crystal & space group & method & result \\
\hline
Li$_2$AgP & P6$_3$/mmc, no. 194 & r²SCAN+rVV10 & unit-cell volume (8 atoms) 133.0 Å³; volume per atom 16.62 Å³ \\
MgZnGa & I$\bar{4}$m2, no. 119 & PET-MAD-S 1.6 (machine-learned potential) & cell volume (6 atoms) 125.9 Å³ \\
MgZrNi$_2$ & Fm$\bar{3}$m, no. 225 & r2SCAN & cell volume V 239.2 Å³; number of atoms in the cell 16; volume per atom 14.95 Å³ \\
ScAlGe & Cmcm, no. 63 & r2SCAN & unit cell volume 214.3 Å³; number of atoms in the cell 12 \\
Cu$_2$HgI$_4$ & P$\bar{4}$2m, no. 111 & HSE06+D3 & unit cell volume 219.5 Å³; number of formula units Z 1 \\
CaGa3Ge & Cm & r2SCAN & cell volume V 207.3 Å³; number of atoms in the cell 10 \\
Na2ZnSn2S6 & Fdd2 & PBE0 & unit cell volume (88 atoms) 2295 Å³ \\
alpha-Ga$_2$O$_3$ & R$\bar{3}$c, no. 167 & MACE-MPA-0 (machine-learned potential) & unit cell volume (hexagonal axes, 30 atoms) 298.8 Å³; volume per atom 9.960 Å³ \\